First-principles data

| Crystal | Symmetry | System | Method | Remark | Result |
|---|---|---|---|---|---|
| Y-Pd-In compound YPd2In | No. 194 | - | r²SCAN | - | Bader partial charge averaged over Y sites 1.77 e; Bader partial charge averaged over Pd sites -1.02 e; Bader partial charge averaged over In sites 0.28 e |
| Rb3La3NpO8 (rubidium lanthanum neptunium oxide) | No. 166 | - | r²SCAN | - | magnetic moment on the neptunium atom 2.60 μB |
| BaSr(SeO3)2 | R-3 | - | r²SCAN | - | principal component of the electric field gradient at the barium site 2.68 ×10²¹ V/m²; asymmetry parameter η of the Ba EFG tensor 0.00; Ba quadrupolar coupling constant C_Q (absolute value) 15.3 MHz; frequency of the uppermost Ba NQR line 7.65 MHz; principal component of the electric field gradient at the strontium site -0.48 ×10²¹ V/m²; asymmetry parameter η of the Sr EFG tensor 0.00 |
| KSnPS4 | No. 14 | - | r²SCAN | - | B/G 1.31; compressional wave velocity 2.74 km/s; transverse sound velocity 1.69 km/s; v_m 1.86 km/s; Debye temperature θ_D 185 K; minimum lattice thermal conductivity κ_min 0.38 W/(m·K) |
| Sr2MnS3 (strontium manganese sulfide) | No. 62 | at T = 600 K | r²SCAN | - | lattice contribution to the thermal conductivity 1.1 W/(m·K); isotopically pure lattice thermal conductivity 1.1 W/(m·K); κ_ph with boundary scattering for 100 nm grains 0.99 W/(m·K); lattice heat diffusivity 0.66 mm²/s; volumetric heat capacity at constant volume 1.69 MJ/(m³ K); heat-capacity-weighted phonon–phonon linewidth in per cent of frequency 4.3 |
| LiNb13O33 (lithium niobium oxide) | No. 12 | [100]–[010] shear strain: +2.25% | r²SCAN+D3(BJ) | doubtful: the cells may differ in a second way, such as a distortion that only some of them made, so their differences needn't come from the stated change | hole effective mass m_h* harmonically averaged over directions 7.715 m_e; strain energy 0.340 meV per atom |
| K3Cd4F12 (potassium cadmium fluoride) | No. 204 | - | r²SCAN | - | calculated band gap E_g 0.0 eV |
| Ru-Fe-Ga compound Ru2FeGa | No. 123 | - | r²SCAN+SOC | - | ruthenium orbital moment m_orb for S ∥ c -0.017 μB; iron orbital moment m_orb for S ∥ c 0.059 μB; orbital moment of Ru for a-axis magnetisation -0.004 μB |